At the DFT (r2SCAN) level, AlInN2 (space group I-42d) shows a distance to the next valence band of 0.05 eV. At the DFT (r2SCAN) level, Bi6Rh7Ca4 (space group Im-3m) shows a reflectance (450 nm) of 49 %, a reflectance (550 nm) of 52 %, a reflectance (633 nm) of 59 % and a reflectance (650 nm) of 59 %.